First-principles data

VFe2Be (space group Fm-3m, cubic)
functional: TPSS
volume of the unit cell: 162.3 Å³
number of formula units Z: 4
volume per atom: 10.14 Å³

LaTaO4 (space group C2/c, monoclinic)
functional: r²SCAN
volume of the unit cell: 331.7 Å³
number of atoms in the cell: 24

AlGeTaO6 (space group P42nm)
functional: GGA-PBEsol
volume of the unit cell: 180.5 Å³
number of atoms in the cell: 18
volume per atom: 10.03 Å³

Y2NiZn (space group P4/mmm, tetragonal)
functional: GGA-PBEsol
volume of the unit cell (4 atoms): 80.49 Å³

Ni8Ga (space group I4/mmm, tetragonal)
functional: r²SCAN+rVV10
volume of the unit cell: 191.6 Å³
number of atoms in the cell: 18

V2Cr3Fe (space group R-3m, rhombohedral)
functional: r²SCAN
volume of the unit cell (hexagonal axes, 18 atoms): 215.2 Å³

CaY2Au2AgIn3 (space group Imm2, orthorhombic)
functional: r²SCAN
volume of the unit cell: 829.7 Å³
number of atoms in the cell: 36

Sr2CuPAs (space group Cmc21, orthorhombic)
functional: r²SCAN
volume of the unit cell: 528.0 Å³
number of formula units Z: 4

SrCaPb2TeS3 (space group Pm, monoclinic)
functional: r²SCAN-L
volume of the unit cell: 227.8 Å³
number of formula units Z: 1
volume per atom: 28.47 Å³

TaFeP (space group Pnma, orthorhombic)
functional: LDA
volume of the unit cell: 145.0 Å³
number of formula units Z: 4

Mg2CdZn3O6 (space group R3)
functional: vdW-DF2
volume of the unit cell (hexagonal axes): 491.6 Å³
number of formula units Z: 3

YZnAsO (space group R-3m)
functional: r²SCAN+rVV10
volume of the unit cell (hexagonal axes, 24 atoms): 412.8 Å³

MoNi6Al (space group P4/mmm, tetragonal)
functional: GGA-PBEsol
volume of the unit cell (Z = 1): 89.50 Å³

Li4MgZn3As4 (space group P-43m)
functional: PET-OMAD-S (machine-learned potential)
volume of the unit cell: 210.8 Å³
number of atoms in the cell: 12
volume per atom: 17.56 Å³

Mn2Ga2Sn (space group P-3m1, trigonal)
functional: GGA-PBEsol
volume of the unit cell (5 atoms): 80.75 Å³
volume per atom: 16.15 Å³

BaSr3Si4N8 (space group Cm, monoclinic)
functional: PET-MAD-S 1.6 (machine-learned potential)
volume of the unit cell: 452.4 Å³
number of atoms in the cell: 32